Simulation summary

We ran r2SCAN on RhBiP (rhodium bismuth phosphide) in P2_1/c and found that its permittivity at 633 nm (ε1) is 19 and its permittivity at 633 nm (ε2) is 23.
When Cu2Al2O5 (copper aluminum oxide) in P-1 is calculated with r2SCAN, the formation energy is -2.12 eV per atom.